Calculated properties

At the r2SCAN with HSE06 band edges level, B(Ge) in Al6 Ge5 (No. 167) (crystallographic site 18e at (0.35, 0, 0.25), synthesis conditions most favoring the defect) shows a formation energy for EF in the middle of the band gap of 0.63 eV.
At the r2SCAN+rVV10 with HSE06 band edges level, In(Cd) in CaAl2Si2-type BaCd₂As₂ (in the growth environment that most promotes this defect) shows a formation energy for EF in the middle of the band gap of 0.17 eV.
According to r2SCAN+rVV10 with HSE06 band edges, N(Se) in Cd2 S1 Se2 Zn1 (No. 36) (in the growth environment that most promotes this defect) (remark: further charges may be stable) has a formation energy for EF in the middle of the band gap of 2.67 eV.
At the r2SCAN+rVV10 with HSE06 band edges level, As(P) in zinc-blende indium phosphide (in the growth environment that most promotes this defect) shows a formation energy for EF in the middle of the band gap of 0.02 eV.